Simulation summary

Formula, Symmetry, Theory, Remark, Result
CsCu2Se3, C2/m, r2SCAN+rVV10, -, net moment per formula unit 0.00 μB
CdMg4CaP4, No. 164, r2SCAN+rVV10, -, net magnetic moment 0.00 μB/formula unit
NaCl-type thulium monoarsenide, -, r2SCAN meta-GGA, other calculations of this phase find no net moment, net moment per formula unit 1.78 μB
Ni3Bi2S2, C2/m, r2SCAN+rVV10, -, total spin moment per formula unit 0.00 μB
HgBaS2, No. 26, r2SCAN+rVV10, -, total spin moment per formula unit 0.00 μB
silver chromium thiophosphate, No. 13, TASK, not the ground state, total magnetic moment per formula unit 3.0 μB
FeSr2O3, No. 71, DFT (PBEsol), other calculations of this phase find no net moment, total spin moment 2.60 μB per formula unit
RhPdCoFe, No. 47, DFT (PBE), another spin order may be lower, magnetic moment per formula unit 5.56 μB
CdCeCsSe3, No. 63, r2SCAN+rVV10, -, magnetic moment per formula unit 0.00 μB
dimanganese arsenide, No. 129, DFT (PBEsol), other calculations of this phase find no net moment, total magnetic moment 4.86 μB per formula unit
Ti2Pd3, Cmcm, r2SCAN meta-GGA, -, total spin moment per formula unit 0.00 μB
cubic spinel cadmium indium oxide, -, r2SCAN meta-GGA, -, total spin moment 0.00 μB/formula unit
TlIn2O6H3, No. 62, HSE06+D3, -, total magnetic moment 0.00 μB/formula unit
GaHf2SbP2, No. 115, r2SCAN+rVV10, -, net magnetic moment 0.00 μB per formula unit
Ba2Ge, P4/nmm, r2SCAN meta-GGA, -, magnetic moment 0.00 μB/formula unit
Sn2In3CoCa3, No. 189, r2SCAN meta-GGA, -, total moment μ_tot 0.00 μB per formula unit